First-principles data

Compound & Symmetry & Case & Functional & Remark & Result \\
\hline
Ta3NbW4 & Pmmm, #47 & - & r2SCAN & - & enthalpy of formation -0.08 eV atom⁻¹ \\
(H3O)2MgZr2(SO4)6·2H2O & P1 & - & r2SCAN+rVV10 shifted to the HSE06 gap & - & principal refractive index at 589 nm (41° from a) 1.61; principal refractive index at 589 nm (49° from a) 1.64; RI at 589 nm (vibration direction 39° from b) 1.65 \\
Al3SiCN3 & Pmn21, #31 & - & G0W0@r2SCAN & - & theoretical minimum direct band gap (G0W0+SOC) 5.61 eV; theoretical energy difference between the lowest direct and fundamental quasiparticle gaps (G₀W₀ including spin–orbit coupling) 0.15 eV \\
CaGe4O4 & I41/amd & - & MACE-MPA-0 (machine-learned potential) & without LO-TO splitting & top zone-centre optical mode 860 cm-1 \\
C11H14BrNO3 & P21, #4 & - & r2SCAN+rVV10 & - & electron occupation of the 2p subshell per carbon atom 2.7; band center ε_2p − E_VBM of occupied C states -4.68 eV; electron occupation of the 1s subshell per hydrogen atom 0.7; band center ε_1s − E_VBM of occupied H states -4.93 eV; electron occupation of the 2p subshell per oxygen atom 4.6; band center ε_2p − E_VBM of occupied O states -3.45 eV \\
Mn3OF8 & Cc & - & r2SCAN+U & - & hole eff. mass (22° from [10−1]) 3.5 m_0; hole eff. mass (3° from [101]) 8.0 m_0; b-axis hole effective mass 8.8 m_0 \\
NaPr(SeO4)2 & P-1, #2 & Zr-on-Pr substitution & r2SCAN with HSE06 band edges & - & emission FWHM at room temperature for hole capture in charge state -1 0.73 eV \\
La3Ir2Cu2Ge4 & Immm, #71 & - & r2SCAN & - & ε2^inter(3 eV) 11; ε2^inter(5 eV) 9.2 \\